DFT results

We ran r2SCAN+rVV10 on Sb2SeS2 (Pnma) and found that its ΔH_f is -0.22 eV/atom.
We ran r2SCAN on the iron gallium selenide FeGa2Se4 (I-4) and found that its calculated minimum direct band gap is 0.80 eV.
When La2FeB10 (Pbam) is calculated with r2SCAN, the elastic shear modulus is 160 GPa, the Young's modulus is 371 GPa, the ν is 0.16, the mass density is 5.37 g/cm³, the bulk modulus is 183 GPa and the universal elastic anisotropy (A_U) is 0.21.
When intermetallic BaPt2In3 (C2/m) is calculated with r2SCAN, the density of states at the Fermi level is 0.39 per eV per atom.
We ran PBE0 on Hf vacancy in HfO2 (Pca21) (remark: v_Hf(-4) may not be converged; v_Hf can rearrange into a lower defect) and found that its metastable transition level ε(-3/-4) measured from the VBM is 2.25 eV.
We ran r2SCAN+rVV10 with HSE06 band edges on a Hg vacancy in Hg2GeO4 (Fddd) (Δμ from equilibrium with the host's decomposition products) (remark: further charges may be stable) and found that its E_form at the VBM (q = 0) is 4.26 eV, its E_form at the VBM (q = -1) is 5.11 eV and its E_form at the VBM (q = -2) is 6.38 eV.
When NiRh4IrGa2 (P4/mmm) is calculated with r2SCAN, the Ni 3d contribution to N(E_F) in states per eV per Ni atom is 0.87, the Rh 4d contribution to N(E_F) in states per eV per Rh atom is 0.64, the Ir 5d contribution to N(E_F) in states per eV per Ir atom is 1.12, the Ga 4s contribution to N(E_F) in states per eV per Ga atom is 0.072 and the Ga 4p contribution to N(E_F) in states per eV per Ga atom is 0.19.
When Ti2RhCu (I4/mmm) is calculated with r2SCAN, the mean Bader effective charge Q_B of Ti is 1.37 e, the mean Bader effective charge Q_B of Rh is -1.75 e and the mean Bader effective charge Q_B of Cu is -0.98 e.
We ran r2SCAN on Sc2PtGe (P21/m) and found that its lightness in the CIE L*a*b* color space is 77, its a* is -1, its yellowness (b*) is 7 and its C* is 8.
When the thorium iron silicide ThFe2Si2 (I4/mmm) is calculated with r2SCAN, the density of states at the Fermi level is 0.48 per eV per atom.
We ran HSE06 on Si vacancy in Ag2BeSiSe4 (I-4) and found that its transition level ε(+2/+1) measured from the VBM is 0.69 eV, its transition level ε(+2/+1) measured down from the CBM is 1.75 eV, its transition level ε(+1/0) measured from the VBM is 0.70 eV, its transition level ε(+1/0) measured down from the CBM is 1.74 eV, its transition level ε(-3/-4) measured from the VBM is 2.37 eV and its transition level ε(-3/-4) measured down from the CBM is 0.07 eV.
When intermetallic In7Bi3 (Cmmm) is calculated with r2SCAN+rVV10, the imaginary part of the interband dielectric function at 3 eV is 10 and the imaginary part of the interband dielectric function at 5 eV is 2.2.
We ran r2SCAN+rVV10 on the silver tantalum niobium sulfide Ag6TaNbS8 (P-4m2) and found that its ΔH_f is -0.51 eV/atom.
We ran r2SCAN on the strontium aluminum osmium oxide SrAlOsO6 (P312) and found that its absolute value of eQV_zz/h at the aluminum nucleus is 0.554 MHz, its position of the highest-frequency peak in the aluminum NQR spectrum is 0.157 MHz, its principal EFG component V_zz at the O site is 6.00 ×10²¹ V/m², its EFG asymmetry parameter η at the O site is 0.82, its absolute value of eQV_zz/h at the oxygen nucleus is 3.71 MHz and its position of the highest-frequency peak in the oxygen NQR spectrum is 1.01 MHz.
We ran r2SCAN+D3(BJ) on 1T-vanadium disulfide (-1% equibiaxial strain in (10-10)) and found that its cell volume per atom is 16.5 Å^3/atom.
When Rb2SrRu2O7 (I4/mmm) is calculated with r2SCAN, the density of states effective mass for electrons is 0.96 m0, the effective density of states in the conduction band at room temperature is 2.4e+19 per cm³, the ΔE to next CB (same spin) is 0.02 eV, the hole effective mass m_h* is 3.3 m0, the hole density-of-states effective mass is 6.8 m0 and the VB effective density of states at room temperature is 4.5e+20 per cm³.